Simulation summary

## cadmium tetraphosphide (P2_1/c), interstitial hydrogen (H(i)), growth conditions most conducive to defect formation
r2SCAN with HSE06 band edges results
formation energy (charge +1, Fermi level at VBM): 1.04 eV
formation energy (charge -1, Fermi level at VBM): 2.13 eV

## Y2GaRuO6 (P21/c)
HSE06 results
calculated E_g^dir: 2.04 eV

## CeMoO4Cl (Pc)
r2SCAN+U results
total magnetic moment per atom: 0.1 μB/atom

## Ba3GeS5 (Pnma), geometry optimized at the r²SCAN+rVV10 level
DD-r2SCANH with spin-orbit coupling results
calculated E_g^dir: 3.89 eV
lab value: band gap 3.0 eV (orthorhombic, single crystal)

## Y3GeTe2 (C2/m)
r2SCAN+rVV10 results
absorption cross section per particle volume (C_abs/V) for a small sphere immersed in water, 400 to 700 nm: 14 μm²/μm³
absorption cross section per particle volume (C_abs/V) for a small sphere immersed in water, 700 to 1350 nm: 9.0 μm²/μm³

## InGa4P3Sb2 (R3m), -1.5% equibiaxial strain in (0001)
HSE06 results
calculated direct gap E_g,dir: 0.207 eV
energy relative to the unstrained structure: 5.337 meV/atom
half-trace of the in-plane stress tensor (compression negative): -2.361 GPa

## Au4Al (I4/m)
r2SCAN results
lightness (L*): 87
redness (a*): 1
CIELAB b*: 11
C*: 11

## Ga3S7 (Cc)
r2SCAN+rVV10 results
energy above the lowest-energy combination of other phases: 24 meV/atom
E_coh: 3.65 eV/atom

## bayerite alumina trihydrate (P2_1/c)
r2SCAN+rVV10 results
bulk modulus: 63 GPa
lab value: Al(OH)3 (phase not stated): bulk modulus 49 GPa

## CaMgGe2O6 (C2/c)
r2SCAN results
average volume per atom: 12 A^3/atom

## Pd4CuSn(010) surface (C2/m), t_film = 12.9 Å
r2SCAN results
surface energy: 1.5 J/m2

## KCeSiS4 (P2_1/m)
r2SCAN+rVV10 results
convex hull distance ΔE_hull: 0.0 meV/atom
E_coh: 4.85 eV/atom
ρ: 3.19 g/cm3
lab value: KCeSiS4 (monoclinic, P21): density 3.176 g/cm³ (single crystal, from X-ray cell)